DFT results

* Tl5Ca3 [Cmcm]: r2SCAN unit cell volume 913.9 Å³, number of atoms in the cell 32
* MoYO3 [Pnma]: r2SCAN cell volume (Z = 4) 242.8 Å³
* Pt6GdCsB2 [P6/mmm]: r2SCAN unit cell volume 221.2 Å³, number of formula units Z 1
* BiLuO3 [R3c]: r2SCAN+rVV10 unit cell volume (hexagonal axes) 446.7 Å³, number of formula units Z 6, volume per atom 14.89 Å³
* Bi2Mg4N [I4/mmm]: TM volume of the conventional unit cell (Z = 2) 280.2 Å³, volume per atom 20.01 Å³
* Ga3ScSe4Te2 [C2]: r2SCAN unit cell volume 513.8 Å³, number of formula units Z 2
* Hg3Se2S [Imm2]: r2SCAN+rVV10 conventional cell volume 333.8 Å³, number of formula units Z 2
* AlGa2InP4 [I-42m]: PBEsol unit cell volume 342.4 Å³, number of formula units Z 2
* IrLa2 [I4/mcm]: PBE unit cell volume 339.6 Å³, number of atoms in the cell 12
* CaSe2 [Pa-3]: r2SCAN+rVV10 volume of the conventional unit cell (Z = 4) 334.6 Å³
* NiSi [Pmmn]: r2SCAN conventional cell volume 45.28 Å³, number of formula units Z 2
* MgFeCo2 [P4/mmm]: PBE volume of the unit cell (4 atoms) 50.81 Å³